Mg2SeTe [R-3m] was studied in r²SCAN, where its unit cell volume (hexagonal axes, 12 atoms) equals 279.3 Å³.
Within WC, NaGaI4 [I-4] is found to have a unit cell volume of 529.9 Å³ and a number of formula units Z of 2.
Within r²SCAN, Ni$_2$Sr$_3$As$_3$ [Cmcm] is found to have a unit cell volume (32 atoms) of 736.6 Å³.
Within SCAN, InSbS$_4$ [I-4] is found to have a unit cell volume of 339.4 Å³ and a number of formula units Z of 2.